Simulation summary

| formula | space group | method | conventional cell volume (Z = 2) [Å³] | volume per atom [Å³] |
|---|---|---|---|---|
| tetragonal C5Hf4Ta | I4/m | r²SCAN+SOC | 242.6 | 12.13 |